DFT results

Formula; Symmetry; Case; Theory; Remark; Result
wurtzite CdO; -; uniaxially strained by +2% along [1-100]; r²SCAN; -; lowest optical-branch frequency at the BZ center (negative for an imaginary mode) 61.03 cm⁻¹
triclinic Pd2AsO4; P-1; -; r²SCAN; -; "elastic modulus c24 12.2 GPa; elastic modulus c25 -3.1 GPa; elastic modulus c26 -0.2 GPa; elastic modulus c34 27.2 GPa; elastic modulus c35 -20.6 GPa; elastic modulus c36 -4.9 GPa"
tetragonal TaMo2B2; P4/mbm; -; r²SCAN; -; formation energy -0.50 eV atom⁻¹
ferroelectric orthorhombic HfO2; -; Al-Y pair (Al_Hf–Y_Hf); r²SCAN; "the host may rearrange around Al_Hf–Y_Hf(+1); the host may rearrange around Al_Hf(+1)"; binding energy of the complex for (Al_Hf–Y_Hf)• formed from Al_Hf• + Y_Hf× (positive means attraction) 0.92 eV
Al6N5As; R3; -; HSE06; -; volume 11.9 Å³ per atom
cubic Ti3Te; Pm-3m; -; r²SCAN+rVV10; -; "N(E) within ~0.2 eV of E_F 1.229 states/eV per atom; mean Fermi speed 2.528 10⁵ m/s"
monoclinic C2H10N2O12S4Zn3; C2/c; -; r²SCAN+rVV10; -; "rms displacement of N along the a axis at 298 K 0.143 Å; rms vibrational amplitude of N in the b direction at 298 K 0.127 Å; rms displacement of N along c at 298 K 0.140 Å; rms displacement of H along the a axis at 298 K 0.201 Å; rms vibrational amplitude of H in the b direction at 298 K 0.189 Å; rms displacement of H along c at 298 K 0.196 Å"
BaF2(111) (Fm-3m)/MgAl2C2(0001) (P-3m1) heterojunction; -; -; r²SCAN+rVV10 with HSE06 band edges; -; "valence band lineup (film measured from the substrate) -6.37 eV; conduction band lineup (film measured from the substrate) -0.0632 eV"
orthorhombic SrBiO2Br; Cmcm; vacant Br site (Va_Br), in the growth environment that most promotes this defect; r²SCAN with HSE06 band edges; further charges may be stable; "defect formation energy ΔH_D,q (q = +1, E_F = E_V) -1.41 eV; defect formation energy ΔH_D,q (q = 0, E_F = E_V) 1.79 eV; defect formation energy ΔH_D,q (q = -1, E_F = E_V) 5.61 eV"
Y2NiPt3Si4; P-4m2; -; r²SCAN; -; "average Bader volume of Y 14.7 Å³; average Bader volume of Ni 14.1 Å³; average Bader volume of Pt 24.9 Å³; average Bader volume of Si 12.1 Å³"
trigonal KSrCrBr6; P-31c; -; r²SCAN+U+rVV10; -; "electric field gradient V_zz at Br 25.1 ×10²¹ V/m²; (V_xx − V_yy)/V_zz at the Br site 0.37; magnitude of e²qQ/h at the Br site 188 MHz; max. NQR freq. (Br) 95.9 MHz"
tetragonal K4SiS4; P4_2/nmc; -; HSE06; -; calculated band gap 4.05 eV
rhombohedral SrHfAs2; R-3m; -; HSE06; -; calculated band gap 0.00 eV
Pt2Al; Pnma; (100) surface, ending in Pt over Pt and Al; r²SCAN; -; change in distance of the outermost Pt atoms from the slab midplane on relaxation -0.16 Å
rhombohedral Bi2GeTe4; R-3m; -; r²SCAN with spin–orbit coupling; The undoped crystal's own electrons and holes change the coefficient by 10 μV/K or more up to 10¹⁹ per cm³ at 300 K, up to 10²⁰ at 600 K and up to 10²⁰ at 900 K, and the second set's often at heavier doping and lower temperature too. Those values hang on the gap, and on giving electrons and holes the same relaxation time. r2SCAN usually makes a gap too narrow. HSE06 gives these bands a gap of 0.07 eV; "undoped conductivity σ divided by scattering time τ at 300 K 0.46 ×10¹⁸ per Ω m s; undoped conductivity σ divided by scattering time τ at 600 K 2.3 ×10¹⁸ per Ω m s; undoped conductivity σ divided by scattering time τ at 900 K 5.4 ×10¹⁸ per Ω m s"
monoclinic Na2Sr7Al6F34; C2/m; -; r²SCAN; -; compression modulus 74 GPa
junction between NaSbO3 and PbTiO3 on a (001) CaZr0.5Ge0.5O3 substrate; -; -; a dielectric-dependent hybrid with spin–orbit coupling; -; "valence band lineup (first layer measured from the second layer) -2.17 eV; calculated E_g(first layer) 3.59 eV; calculated E_g(second layer) 2.32 eV"
triclinic C15H13IN2OS; P-1; -; r²SCAN+rVV10; -; formation energy -0.07 eV atom⁻¹
CdZn3Se4; Cm; Al substituting for Zn (site 1 of 3), 1 in 12; r²SCAN; -; substitution energy E_sub 1.08 eV
tetragonal CsRbPtCl4Br2; I-4m2; -; MS-PBEl; -; average electron effective mass 0.68 m_e
rhombohedral YNi2Cu; R-3m; -; r²SCAN; -; "ε″ (interband, 0.5 eV) 71; ε″ (interband, 0.75 eV) 52; ε″ (interband, 1 eV) 21; ε″ (interband, 1.25 eV) 21; ε″ (interband, 1.5 eV) 24; ε″ (interband, 2 eV) 18"
NaSc(CO3)2; R-3; B on C's site; r²SCAN, against HSE06's band edges; -; "acceptor charge transition level referenced to the VBM 1.97 eV; distance of the deepest charge transition level from the closer band edge 1.97 eV"
monoclinic BiMgTaO5; P2_1/c; -; HSE06; -; calculated band gap 4.85 eV
monoclinic Mg2NbPd3Sb3; Cc; -; r²SCAN; -; volume 20.6 Å³ per atom